Computed values

TaWB2 (space group Amm2) | r²SCAN | unit cell volume: 86.00 Å³ | number of formula units Z: 2
TaCu8 (space group I4/mmm) | EAM (force field) | unit cell volume: 218.9 Å³ | number of formula units Z: 2
NbTi2InB (space group P4/mmm) | AM05 | unit cell volume: 80.32 Å³ | number of atoms in the cell: 5
Fe2CoPtNi2 (space group P4mm) | PBEsol | unit cell volume: 69.75 Å³ | number of atoms in the cell: 6
Na3Zn2SbO6 (space group C2/m) | r²SCAN | unit cell volume (24 atoms): 265.9 Å³
HfNb3O6 (space group R-3) | PBEsol | unit cell volume (hexagonal axes, 60 atoms): 824.5 Å³ | volume per atom: 13.74 Å³
LuMn4Cu3O12 (space group Im-3) | r²SCAN | unit cell volume (40 atoms): 380.2 Å³
beta-Sn (space group I41/amd) | PBEsol | unit cell volume (4 atoms): 107.4 Å³